DFT results

| Crystal | Symmetry | Theory | Result |
|---|---|---|---|
| VRuCoSi3 | Pmm2 | r2SCAN | unit-cell volume 83.87 Å³; number of formula units Z 1; volume per atom 13.98 Å³ |
| K3W4O12 | Im-3m | r2SCAN | unit-cell volume (38 atoms) 471.4 Å³; volume per atom 12.41 Å³ |